[r²SCAN with HSE06 band edges] crystalline Cr on HfO₂, interfacial oxygen 2 nm⁻² (remark: a learned potential made the glass; doubtful): EF − Ev at the interface = 3.793 eV
[r²SCAN with hybrid band edges] Y₀.₆Ti₀.₄O₁.₇ on 4H-SiC (remark: a learned potential made the glass): valence band step from the insulator to the semiconductor = 2.446 eV
[r²SCAN with HSE06 band edges] TiAl3 on AlGaN2(0001) (remark: this method failed its lab check): EF − Ev at the interface = 2.88 eV
[r²SCAN with hybrid band edges] LuPO₄ on 4H-SiC (remark: a learned potential made the glass): valence band step from the insulator to the semiconductor = 2.061 eV